Simulation summary

cubic Mg6VO8 [Fm-3m] was studied in r²SCAN+U, where its mean electron mass equals 3.70 electron masses.
Within r²SCAN+rVV10, rhombohedral Cu2HfBr6 [R-3] is found to have a mean electron mass of 0.95 electron masses.
Within DFT (r2SCAN), austinite (CaZn(AsO4)(OH)) is found to have a mean electron mass of 0.43 electron masses.
Within r²SCAN+U+rVV10, trigonal RbSnVCl6 [P312] is found to have a mean electron mass of 5.10 electron masses.
Within rMGGAC, Cs3NaS4 [Immm] is found to have a mean electron mass of 0.59 electron masses.
Within DFT (r2SCAN), monoclinic Ba(BF4)2 [C2/m] is found to have a mean electron mass of 1.00 electron masses.
rhombohedral CsYIn2I6 [R3] was studied in DFT (r2SCAN) (remark: doubtful), where its mean electron mass equals 2.38 electron masses.
Within vdW-DF-cx, YInCl6 [C2/c] is found to have a mean electron mass of 1.08 electron masses.